Calculated properties

r2SCAN+rVV10 predicts that TlHg5K9Te5 (space group P42/m) has a unit cell volume of 1364 Å³ and a number of atoms in the cell of 40.

MACE-MPA-0 (machine-learned potential) predicts that KBiHf2O6 (space group P4/mmm) has a unit cell volume of 140.7 Å³ and a number of atoms in the cell of 10.